compound, symmetry, method, result
Al3Ni2Ti3, "P-62m, #189", DFT (r2SCAN), energy above hull 59 meV/atom; cohesive energy 4.75 eV/atom; states at Fermi level 0.73 per eV per atom; unenhanced Sommerfeld coefficient 13.68 mJ/(mol K²); density 4.82 g/cm³
Sr3Np2PuN6, C2/m, DFT (r2SCAN), energy above hull 2 meV/atom; cohesive energy 5.20 eV/atom; states at Fermi level 0.35 per eV per atom; unenhanced Sommerfeld coefficient 9.8 mJ/(mol K²); density 8.92 g/cm³; formation energy with spin-orbit coupling -1.381 eV/atom
InPdScZn, "F-43m, #216", DFT (r2SCAN), energy above hull 27 meV/atom; cohesive energy 3.62 eV/atom; states at Fermi level 0.40 per eV per atom; unenhanced Sommerfeld coefficient 3.76 mJ/(mol K²); density 7.85 g/cm³
Ag2Pt2Sr5, "Cmce, #64", DFT (r2SCAN), energy above hull 38 meV/atom; cohesive energy 3.44 eV/atom; states at Fermi level 0.46 per eV per atom; unenhanced Sommerfeld coefficient 9.81 mJ/(mol K²); density 6.31 g/cm³; formation energy with spin-orbit coupling -0.512 eV/atom
Mg2Mn3S8Ti, "C2/m, #12", DFT (r2SCAN), energy above hull 62 meV/atom; cohesive energy 4.18 eV/atom; states at Fermi level 0.22 per eV per atom; unenhanced Sommerfeld coefficient 7.3 mJ/(mol K²); density 3.12 g/cm³
NiRh2Zn8, "Immm, #71", DFT (r2SCAN), energy above hull 79 meV/atom; cohesive energy 2.74 eV/atom; states at Fermi level 0.31 per eV per atom; unenhanced Sommerfeld coefficient 8.1 mJ/(mol K²); density 8.72 g/cm³
IrPtScSn, "F-43m, #216", DFT (r2SCAN), energy above hull 149 meV/atom; cohesive energy 5.77 eV/atom; states at Fermi level 0.58 per eV per atom; unenhanced Sommerfeld coefficient 5.44 mJ/(mol K²); density 13.3 g/cm³; formation energy with spin-orbit coupling -0.716 eV/atom
Ti4BiSb, Cmmm, DFT (r2SCAN), energy above hull 66 meV/atom; cohesive energy 4.26 eV/atom; states at Fermi level 0.66 per eV per atom; unenhanced Sommerfeld coefficient 9.30 mJ/(mol K²); density 7.70 g/cm³; formation energy with spin-orbit coupling -0.315 eV/atom